{"formula": "Ti2Cu3Si", "sg": "P63/mmc, no. 194", "xc": "DFT (r2SCAN)", "EFG tensor eigenvalue Vzz for Ti [×10²¹ V/m²]": -1.05, "electric field gradient asymmetry η at the titanium nucleus": 0.00, "modulus of the titanium nuclear quadrupole coupling e²Qq/h [MHz]": 6.29, "max. NQR freq. (Ti) [MHz]": 1.35, "EFG tensor eigenvalue Vzz for Cu [×10²¹ V/m²]": 1.85, "electric field gradient asymmetry η at the copper nucleus": 0.16}
{"formula": "Li6WO6", "sg": "R-3, no. 148", "xc": "DFT (r2SCAN)", "EFG tensor eigenvalue Vzz for O [×10²¹ V/m²]": -1.12, "electric field gradient asymmetry η at the oxygen nucleus": 0.51, "modulus of the oxygen nuclear quadrupole coupling e²Qq/h [MHz]": 0.695, "max. NQR freq. (O) [MHz]": 0.199}
{"formula": "BaZn2SnBi", "sg": "P4/nmm, no. 129", "xc": "r2SCAN+rVV10", "EFG tensor eigenvalue Vzz for Ba [×10²¹ V/m²]": 3.15, "electric field gradient asymmetry η at the barium nucleus": 0.00, "modulus of the barium nuclear quadrupole coupling e²Qq/h [MHz]": 18.0, "max. NQR freq. (Ba) [MHz]": 9.00, "EFG tensor eigenvalue Vzz for Sn [×10²¹ V/m²]": 0.35, "electric field gradient asymmetry η at the tin nucleus": 0.00}
{"formula": "CsRbNiCl4", "sg": "P21/m", "xc": "r2SCAN+U+rVV10", "EFG tensor eigenvalue Vzz for Cs [×10²¹ V/m²]": 3.34, "electric field gradient asymmetry η at the cesium nucleus": 0.01, "modulus of the cesium nuclear quadrupole coupling e²Qq/h [MHz]": 0.277, "max. NQR freq. (Cs) [MHz]": 0.059, "EFG tensor eigenvalue Vzz for Rb [×10²¹ V/m²]": -2.72, "electric field gradient asymmetry η at the rubidium nucleus": 0.96}
{"formula": "Sr5Ca3Mn7TiO24", "sg": "Cm, no. 8", "xc": "r2SCAN+U", "EFG tensor eigenvalue Vzz for Ti [×10²¹ V/m²]": -0.196, "electric field gradient asymmetry η at the titanium nucleus": 0.20, "modulus of the titanium nuclear quadrupole coupling e²Qq/h [MHz]": 1.17, "max. NQR freq. (Ti) [MHz]": 0.250}
{"formula": "Na2Bi5AuO11", "sg": "P4/mbm, no. 127", "xc": "DFT (r2SCAN)", "EFG tensor eigenvalue Vzz for Na [×10²¹ V/m²]": 0.87, "electric field gradient asymmetry η at the sodium nucleus": 0.20, "modulus of the sodium nuclear quadrupole coupling e²Qq/h [MHz]": 2.20, "max. NQR freq. (Na) [MHz]": 1.11}
{"formula": "Y6GeSe2S3", "sg": "C2/m, no. 12", "xc": "DFT (r2SCAN)", "EFG tensor eigenvalue Vzz for Ge [×10²¹ V/m²]": -0.36, "electric field gradient asymmetry η at the germanium nucleus": 0.84, "modulus of the germanium nuclear quadrupole coupling e²Qq/h [MHz]": 1.71, "max. NQR freq. (Ge) [MHz]": 0.268, "EFG tensor eigenvalue Vzz for Se [×10²¹ V/m²]": 1.99, "electric field gradient asymmetry η at the selenium nucleus": 0.02}
{"formula": "NiCu5", "sg": "Amm2", "xc": "DFT (r2SCAN)", "EFG tensor eigenvalue Vzz for Ni [×10²¹ V/m²]": 0.62, "electric field gradient asymmetry η at the nickel nucleus": 0.30, "modulus of the nickel nuclear quadrupole coupling e²Qq/h [MHz]": 2.43, "max. NQR freq. (Ni) [MHz]": 1.23}
{"formula": "LiPb2SbSe4", "sg": "Imma", "xc": "r2SCAN+rVV10", "EFG tensor eigenvalue Vzz for Li [×10²¹ V/m²]": -0.02, "EFG tensor eigenvalue Vzz for Sb [×10²¹ V/m²]": -6.79, "electric field gradient asymmetry η at the antimony nucleus": 0.08, "modulus of the antimony nuclear quadrupole coupling e²Qq/h [MHz]": 89.1, "max. NQR freq. (Sb) [MHz]": 26.7}
{"formula": "Y2HfRh5Ga2", "sg": "P4/mbm, no. 127", "xc": "DFT (r2SCAN)", "EFG tensor eigenvalue Vzz for Ga [×10²¹ V/m²]": -2.57, "electric field gradient asymmetry η at the gallium nucleus": 0.41, "modulus of the gallium nuclear quadrupole coupling e²Qq/h [MHz]": 10.6, "max. NQR freq. (Ga) [MHz]": 5.46}
{"formula": "Na2Al(CO3)(PO4)", "sg": "P21/m, no. 11", "xc": "DFT (r2SCAN)", "EFG tensor eigenvalue Vzz for Na [×10²¹ V/m²]": 1.22, "electric field gradient asymmetry η at the sodium nucleus": 0.50, "modulus of the sodium nuclear quadrupole coupling e²Qq/h [MHz]": 3.08, "max. NQR freq. (Na) [MHz]": 1.60, "EFG tensor eigenvalue Vzz for Al [×10²¹ V/m²]": 0.60, "electric field gradient asymmetry η at the aluminum nucleus": 0.82}
{"formula": "IrPtZn2", "sg": "P4/mmm, no. 123", "xc": "DFT (r2SCAN)", "EFG tensor eigenvalue Vzz for Zn [×10²¹ V/m²]": 0.52, "electric field gradient asymmetry η at the zinc nucleus": 0.00, "modulus of the zinc nuclear quadrupole coupling e²Qq/h [MHz]": 1.53, "max. NQR freq. (Zn) [MHz]": 0.458}
{"formula": "Nb6VRu5", "sg": "Cmmm", "xc": "DFT (r2SCAN)", "EFG tensor eigenvalue Vzz for V [×10²¹ V/m²]": -0.84, "electric field gradient asymmetry η at the vanadium nucleus": 0.23, "modulus of the vanadium nuclear quadrupole coupling e²Qq/h [MHz]": 1.05, "max. NQR freq. (V) [MHz]": 0.224}
{"formula": "Mn2Pd3CuIn2", "sg": "R3m, no. 160", "xc": "DFT (r2SCAN)", "EFG tensor eigenvalue Vzz for Cu [×10²¹ V/m²]": 0.28, "electric field gradient asymmetry η at the copper nucleus": 0.00, "modulus of the copper nuclear quadrupole coupling e²Qq/h [MHz]": 1.51, "max. NQR freq. (Cu) [MHz]": 0.753}
{"formula": "RbKGeBr4", "sg": "I4mm, no. 107", "xc": "r2SCAN+rVV10", "EFG tensor eigenvalue Vzz for Rb [×10²¹ V/m²]": -1.18, "electric field gradient asymmetry η at the rubidium nucleus": 0.00, "modulus of the rubidium nuclear quadrupole coupling e²Qq/h [MHz]": 3.80, "max. NQR freq. (Rb) [MHz]": 1.90, "EFG tensor eigenvalue Vzz for K [×10²¹ V/m²]": -0.87, "electric field gradient asymmetry η at the potassium nucleus": 0.00}
{"formula": "NaCaAlSi2O7", "sg": "P21, no. 4", "xc": "DFT (r2SCAN)", "EFG tensor eigenvalue Vzz for Na [×10²¹ V/m²]": -0.75, "electric field gradient asymmetry η at the sodium nucleus": 0.67, "modulus of the sodium nuclear quadrupole coupling e²Qq/h [MHz]": 1.89, "max. NQR freq. (Na) [MHz]": 1.01, "EFG tensor eigenvalue Vzz for Ca [×10²¹ V/m²]": -2.56, "electric field gradient asymmetry η at the calcium nucleus": 0.05}